DFT results

* orthorhombic Sc2S3 in Immm, #71: DFT (r2SCAN) unit cell volume (Z = 2) 215.7 Å³, volume per atom 21.57 Å³
* orthorhombic Y6Al2Bi in Immm, #71: DFT (r2SCAN) unit cell volume 1035 Å³, number of atoms in the cell 36
* trigonal AgScMnCl6 in P312, #149: r2SCAN+rVV10 unit cell volume (9 atoms) 208.3 Å³
* antifluorite Na2Se: SevenNet-l3i5 (machine-learned potential) unit cell volume 320.8 Å³, number of formula units Z 4
* tetragonal Ba4CuAuBi2 in P4/mmm, #123: hybrid DFT (HSE06) unit cell volume (Z = 1) 292.2 Å³
* tetragonal NaZn2AlS4 in I-42m, #121: MACE-MPA-0 (machine-learned potential) unit cell volume (16 atoms) 344.8 Å³
* tetragonal Sc2CrN3 in I4/mmm, #139: DFT (r2SCAN) (remark: not the ground state) unit cell volume (12 atoms) 127.3 Å³
* orthorhombic PtAu2Fe4 in Cmmm, #65: DFT (PBEsol) unit cell volume 194.5 Å³, number of formula units Z 2